Crystal	Symmetry	System	Functional	Remark	Result	lab value
rhombohedral Ba6SrYb2Al6O18	R-3m	-	r²SCAN, harmonic, at constant volume	-	harmonic heat capacity at 298 K by r2SCAN 644 J/(mol K)	-
tetragonal RuIr2Cu	P4/mmm	-	r2SCAN	-	formation energy relative to the convex hull 69 meV atom⁻¹; cohesion energy 6.07 eV per atom; total DOS at the Fermi energy 0.82 per eV per atom; unrenormalised electronic heat capacity coefficient 7.68 mJ/(mol K²); ρ_calc 16.98 g/cc; formation energy with SOC 0.028 eV per atom	-
tetragonal YSc2Pd2	P4/mbm	-	r2SCAN	-	formation energy relative to the convex hull 99 meV atom⁻¹; cohesion energy 4.74 eV per atom; total DOS at the Fermi energy 0.86 per eV per atom; unrenormalised electronic heat capacity coefficient 10.10 mJ/(mol K²); ρ_calc 6.15 g/cc	-
orthorhombic CrRh6Al5	Immm	-	r2SCAN	-	formation energy relative to the convex hull 0.0 meV atom⁻¹; cohesion energy 5.51 eV per atom; total DOS at the Fermi energy 0.33 per eV per atom; unrenormalised electronic heat capacity coefficient 9.4 mJ/(mol K²); ρ_calc 8.35 g/cc	-
trigonal TaNb2SiC4	P3m1	at 4.5 GPa	PBEsol+DMFT	-	electronic specific-heat coefficient γ 8.696 mJ/(mol K²)	-
tetragonal Ba2ZnIn7	P-4m2	-	r2SCAN	-	formation energy relative to the convex hull 20 meV atom⁻¹; cohesion energy 2.71 eV per atom; total DOS at the Fermi energy 0.31 per eV per atom; unrenormalised electronic heat capacity coefficient 7.4 mJ/(mol K²); ρ_calc 6.53 g/cc	-
trigonal BSeF	P3m1	-	r²SCAN+rVV10	-	CV at 50 K 12.6 J/(mol K); CV at 100 K 27.6 J/(mol K); CV at 200 K 45.9 J/(mol K); CV at 298 K 55.2 J/(mol K); CV at 600 K 67.2 J/(mol K); CV at 1000 K 71.7 J/(mol K)	-
orthorhombic RhIrO4	Cmmm	-	r2SCAN	-	formation energy relative to the convex hull 0.0 meV atom⁻¹; cohesion energy 4.97 eV per atom; total DOS at the Fermi energy 0.45 per eV per atom; unrenormalised electronic heat capacity coefficient 6.36 mJ/(mol K²); ρ_calc 9.46 g/cc; formation energy with SOC -1.001 eV per atom	-
monoclinic ordered Zr0.5Ti0.5V5	C2/m	-	PBEsol+DMFT	-	electronic specific-heat coefficient γ 35.448 mJ/(mol K²)	-
LiNi2	Pnma	on the lattice of MgNi2	PBEsol+DMFT	-	electronic specific-heat coefficient γ 49.80 mJ/(mol K²)	-
orthorhombic Mn5Rh3	Cmmm	-	r2SCAN	-	formation energy relative to the convex hull 0.0 meV atom⁻¹; cohesion energy 4.47 eV per atom; total DOS at the Fermi energy 0.39 per eV per atom; unrenormalised electronic heat capacity coefficient 7.36 mJ/(mol K²); ρ_calc 8.64 g/cc	-
monoclinic Ni6Au3ZnCu2	C2/m	-	PBEsol+DMFT	-	electronic specific-heat coefficient γ 82.60 mJ/(mol K²)	-
monoclinic Sr2CaFe3Si6	C2/m	-	PBEsol+DMFT	-	electronic specific-heat coefficient γ 24.71 mJ/(mol K²)	-
Ru	-	-2% strain applied along the [1-100] axis	PBEsol+DMFT	-	electronic specific-heat coefficient γ 2.151 mJ/(mol K²)	unstrained Ru (A3, P63/mmc): Sommerfeld coefficient 2.8 mJ/(mol K²)
glassy Al34.2Mg8.5O52.1N5.2	-	-	r²SCAN+rVV10	a learned potential made the glass	vibrational entropy S_vib at 300 K 1.65 k_B per atom; ZPVE 88.6 meV atom⁻¹	-
orthorhombic CuAlZrS4	Imma	-	r2SCAN	-	50 K vibrational entropy 17.5 J/(mol K); 100 K vibrational entropy 58.1 J/(mol K); 200 K vibrational entropy 137.2 J/(mol K); 298 K vibrational entropy 196.7 J/(mol K); 600 K vibrational entropy 311.5 J/(mol K); 1000 K vibrational entropy 399.0 J/(mol K)	-